formula & space group & theory & result \\
\hline
IrO$_{2}$H & No. 31 & r²SCAN+rVV10 & ρ$_{calc}$ 11.18 g/cc; E$_{compound}$ − E$_{competing}$ phases 107 meV atom⁻¹; cohesive energy (E$_{coh}$) 4.76 eV atom⁻¹ \\
ordered Zr$_{0.5}$Ti$_{0.5}$Te$_{2}$ & No. 164 & r²SCAN+D4 & ρ$_{calc}$ 6.11 g/cc; E$_{compound}$ − E$_{competing}$ phases 11 meV atom⁻¹; total density of states (TDOS) at E$_{F}$ 0.33 per eV per atom \\